Simulation summary

formula & space group & theory & result \\
\hline
Si2CGe & P3m1 & LDA & cell volume V 58.54 Å³; number of formula units Z 1 \\
monoclinic SrZrNi4P4 & C2/m, no. 12 & PBEsol & unit cell volume (20 atoms) 273.1 Å³; volume per atom 13.65 Å³ \\
cubic Y10Mn13C18 & I-43m, no. 217 & r²SCAN & unit cell volume (82 atoms) 1052 Å³; volume per atom 12.83 Å³ \\
orthorhombic Ti63Fe & Fmm2, no. 42 & PBEsol & volume of the unit cell 4252 Å³; number of atoms in the cell 256 \\
cubic Li11Sn4 & Pm-3m, no. 221 & r²SCAN & unit-cell volume (15 atoms) 282.9 Å³ \\
orthorhombic MgCd2FeSn2O8 & Pmc2_1, no. 26 & r2SCAN+U & conventional cell volume (28 atoms) 324.0 Å³ \\
monoclinic TlTe2 & C2/c, no. 15 & r2SCAN+rVV10 & unit cell volume 882.5 Å³; number of atoms in the cell 24 \\
tetragonal ScZrZn & P4/nmm, no. 129 & HISS & unit-cell volume (Z = 2) 125.2 Å³ \\